Calculated properties

Within r²SCAN, TiCoGe (Pnma) is found to have a magnetic moment per formula unit of 0.85 μB.
Within r²SCAN, LaCuC (C2/m) is found to have a magnetic moment per formula unit of 0.00 μB.
Within HSE06, LaTiTaNbO8 (P2) (remark: another spin order may be lower) is found to have a magnetic moment per formula unit of 1.00 μB.
TaMnCo2 (Fm-3m) was studied in r²SCAN, where its magnetic moment per formula unit equals 6.0 μB.
Within r2SCAN+rVV10, Sr3Lu4O9 (R3) is found to have a magnetic moment per formula unit of 0.00 μB.
Within r²SCAN, Ca2TaNbN4 (P2/m) is found to have a magnetic moment per formula unit of 0.00 μB.
Li5Cu4P6 (Immm) was studied in r²SCAN, where its magnetic moment per formula unit equals 0.00 μB.
Within r²SCAN, Ti4VIr3 (Pmmm) is found to have a magnetic moment per formula unit of 0.43 μB.
TiVMo2O6 (R3) was studied in r2SCAN-L (remark: doubtful: the run may have ended in a false, metastable or unconverged electronic or spin state; other calculations of this phase find no net moment), where its magnetic moment per formula unit equals 3.01 μB.
Within r2SCAN+rVV10, Cs3NaZr2Te3I6 (P6_3/mmc) is found to have a magnetic moment per formula unit of 0.00 μB.
KVTe2 (P-3m1) was studied in r2SCAN+rVV10 (remark: the magnetic order is undecided), where its magnetic moment per formula unit equals 2.03 μB.
Within r2SCAN+rVV10, sulfuryl chloride (Fdd2) is found to have a magnetic moment per formula unit of 0.00 μB.
Within r²SCAN, AlTa3N6 (R3) is found to have a magnetic moment per formula unit of 0.00 μB.
Within r2SCAN+rVV10, Y6Bi5Te7 (Pmm2) is found to have a magnetic moment per formula unit of 0.00 μB.
Within r2SCAN+U, Rb2NaNpCl6 (P21/c) is found to have a magnetic moment per formula unit of 4.0 μB.
Within LDA, HfCr2N (Cm) (remark: another spin order may be lower) is found to have a magnetic moment per formula unit of 1.29 μB.
CuUO3Cl (Imma) was studied in r2SCAN+rVV10, where its magnetic moment per formula unit equals 0.00 μB.
Within r2SCAN+U, Ba7Fe(BO3)6 (R-3) is found to have a magnetic moment per formula unit of 4.00 μB.
CaLaRh2Al4 (P2_1/m) was studied in PBEsol, where its magnetic moment per formula unit equals 0.00 μB.
Within r2SCAN+U, Bi2Fe2Al2O9 (Pbam) is found to have a magnetic moment per formula unit of 0.00 μB.
La10Si8O3 (P6/mmm) was studied in r²SCAN, where its magnetic moment per formula unit equals 0.00 μB.
Within r²SCAN, La3Rh2Ge4 (C2/m) is found to have a magnetic moment per formula unit of 0.00 μB.
Within r²SCAN, Sc15CrC8 (P3m1) is found to have a magnetic moment per formula unit of 3.93 μB.
Within PBE, Y2Mn3Fe (C2/m) is found to have a magnetic moment per formula unit of 3.43 μB.
K3AuPo2 (R-3c) was studied in r2SCAN+rVV10, where its magnetic moment per formula unit equals 0.00 μB.
KMnAlF6 (Imma) was studied in r²SCAN, where its magnetic moment per formula unit equals 0.00 μB.
Within PBEsol+SOC, Pt2RhCu3 (P4/mmm) (remark: another spin order may be lower) is found to have a magnetic moment per formula unit of 0.78 μB.
Within TM, Sr4Ir2CoPt (Pm) (remark: another spin order may be lower) is found to have a magnetic moment per formula unit of 1.86 μB.
TiPt2Zn (Pmmn) was studied in r²SCAN, where its magnetic moment per formula unit equals 0.00 μB.
Sr2MnFeO6 (P4/mmm) was studied in LDA (remark: other calculations of this phase find no net moment), where its magnetic moment per formula unit equals 6.39 μB.
Within r²SCAN, CaPtZn2 (Pnma) is found to have a magnetic moment per formula unit of 0.00 μB.
Within r²SCAN, KAg(NO3)F (Imm2) is found to have a magnetic moment per formula unit of 0.00 μB.